Within PET-OMAD-S (machine-learned potential), ordered BeZn0.5Hg0.5S2 [P-42m] ((001) in-plane biaxial strain of -0.5%) is found to have a lowest optical phonon at the zone centre (negative if imaginary) of 67.97 cm⁻¹.

ordered SrRu2Si1.5Ge0.5 [Amm2] (at 2.5 GPa) was studied in DFT (PBEsol), where its lowest optical phonon at the zone centre (negative if imaginary) equals 118.5 cm⁻¹.

Within r2SCAN meta-GGA, ordered FeAl1.5Ga0.5 [C2] ((001) in-plane biaxial strain of +0.5%) is found to have a lowest optical phonon at the zone centre (negative if imaginary) of 113.3 cm⁻¹.

Within r2SCAN meta-GGA, ordered Ga0.5Al0.5P0.375As0.625 [Cm] (at the lattice parameters of In4Al4P3As5) is found to have a lowest optical phonon at the zone centre (negative if imaginary) of 63.71 cm⁻¹.